{"compound": "Ca4Si2SeS7", "space_group": "Pm", "method": "DFT-PBEsol", "V/N [Å^3/atom]": 22}
{"compound": "NiAsO2", "space_group": "R-3m", "method": "r2SCAN+U", "second-order elastic constant C11 [GPa]": 182, "second-order elastic constant C12 [GPa]": 96.5, "second-order elastic constant C13 [GPa]": 97.9, "second-order elastic constant C33 [GPa]": 485, "second-order elastic constant C44 [GPa]": 75.6, "second-order elastic constant C14 [GPa]": -8.2}